Zn2TeSe (space group R3m) by HSE06+D3 => high-frequency dielectric constant ε∞ 6.75, frequency of the lowest-lying optic mode at the zone centre 46 cm-1, maximum zone-center phonon frequency with LO-TO splitting 248 cm-1
PdSnS4 (space group P2/m) by r2SCAN+rVV10 => average volume of palladium atoms by Bader partitioning 13.9 Å^3, average volume of tin atoms by Bader partitioning 14.3 Å^3, average volume of sulfur atoms by Bader partitioning 25.0 Å^3
Rh2Ga2Sn intermetallic (space group P-3m1) by vdW-DF3-opt1 => V/N 17.1 Å^3/atom
CaNi4Ir2 intermetallic (space group I4/mmm) by r2SCAN (remark: metallic, and in good metals electrons carry most of the heat) => Pugh ratio (K/G) 2.20, longitudinal sound velocity 5.10 km s⁻¹, transverse sound velocity 2.71 km s⁻¹, average sound speed v_avg 3.03 km s⁻¹, Debye temperature θD 377 K, κ_min 1.0 W m⁻¹ K⁻¹
orthorhombic GeSe(100)/hexagonal MoSe2(0001) stack by r2SCAN+rVV10 with HSE06 band edges => valence band offset ΔEv (positive if lower in MoSe2) 0.49 eV, conduction band offset ΔEc (positive if lower in MoSe2) 0.42 eV
Ta2Ni9Cu intermetallic (space group P4/mmm) by r2SCAN => net μ_spin (SOC) 0.41 μB per formula unit
amorphous Ta74Ti26 oxide by r2SCAN+rVV10 (remark: a learned potential made the glass) => ⟨Z*⟩ of O -2.57 e, ⟨Z*⟩ of Ta 6.35 e, ⟨Z*⟩ of Ti 5.25 e
cubic boron antimonide by HSE06 => assured valence-band density of states effective mass at the HSE06 level 0.52 mₑ